Calculations on Cu2Mg3Si2 (Pbcm, No. 57) with r²SCAN yield a magnetic moment per formula unit of 0.00 μB.

With r2SCAN+rVV10, we obtain for 1T-cobalt ditelluride a magnetic moment of 0.00 μB per formula unit.

Calculations on Fe4MnPt15 (P4/mmm, No. 123) with SOGGA (remark: other calculations of this phase find no net moment) yield a total spin moment per formula unit of 21.73 μB.

With r²SCAN, we obtain for CoCs2F5 (Fmm2, No. 42) a magnetic moment of 4.0 μB/formula unit.